Computed values

Crystal & Space group & Theory & Frequency of the lowest Γ-point optical mode (negative values denote imaginary frequencies) [cm⁻¹] \\
\hline
tetragonal Cr$_{2}$Tl & I4/mmm & r2SCAN & 124.9 \\